First-principles data

[DFT-r2SCAN] yttrium bismuth oxide YBiO3 in Pnma, orthorhombic, at a temperature of 300 K: lattice thermal conductivity (a) = 4.5 W/(m K), lattice thermal conductivity (b) = 4.6 W/(m K), lattice thermal conductivity (c) = 5.2 W/(m K)
[r2SCAN+U+rVV10] cesium molybdenum chloride Cs3Mo2Cl9 in P6_3/mmc, hexagonal, at a temperature of 300 K: lattice thermal conductivity = 0.58 W/(m K), isotopically pure lattice thermal conductivity = 0.59 W/(m K), lattice thermal conductivity in 100 nm grains = 0.49 W/(m K), lattice thermal diffusivity = 0.43 mm²/s, isochoric heat capacity = 1.34 MJ/(m³ K), heat capacity weighted anharmonic linewidth percent of frequency = 5.0
[DFT-r2SCAN] strontium ruthenium oxide Sr4RuO6 in R-3c, rhombohedral, at a temperature of 300 K: lattice thermal conductivity (a) = 3.9 W/(m K), lattice thermal conductivity (b) = 3.9 W/(m K), lattice thermal conductivity (c) = 5.0 W/(m K)
[DFT-r2SCAN] Ta2Ni3S8 in Pbam, at 600 K: lattice thermal conductivity (a) = 3.3 W/(m K), lattice thermal conductivity (b) = 2.3 W/(m K), lattice thermal conductivity (c) = 17 W/(m K)
[r2SCAN+U] copper cobalt oxide CuCoO3 in R-3, rhombohedral, at a temperature of 300 K: lattice thermal conductivity (a) = 36 W/(m K), lattice thermal conductivity (b) = 36 W/(m K), lattice thermal conductivity (c) = 38 W/(m K)
[r2SCAN+U] zinc manganese oxide ZnMn3O7 in R-3, rhombohedral, at a temperature of 300 K: lattice thermal conductivity = 26 W/(m K), isotopically pure lattice thermal conductivity = 27 W/(m K), lattice thermal conductivity in 100 nm grains = 11 W/(m K), lattice thermal diffusivity = 9.6 mm²/s, isochoric heat capacity = 2.72 MJ/(m³ K), heat capacity weighted anharmonic linewidth percent of frequency = 0.73
[DFT-r2SCAN] barium strontium fluoride BaSrF4 in I4_1/amd, tetragonal, at a temperature of 300 K: lattice thermal conductivity (a) = 4.6 W/(m K), lattice thermal conductivity (b) = 4.6 W/(m K), lattice thermal conductivity (c) = 4.9 W/(m K)
[r2SCAN+U] zinc manganese oxide Zn4MnO5 in P3m1, trigonal, at a temperature of 300 K: lattice thermal conductivity = 25 W/(m K), isotopically pure lattice thermal conductivity = 27 W/(m K), lattice thermal conductivity in 100 nm grains = 14 W/(m K), lattice thermal diffusivity = 9.1 mm²/s, isochoric heat capacity = 2.76 MJ/(m³ K), heat capacity weighted anharmonic linewidth percent of frequency = 0.85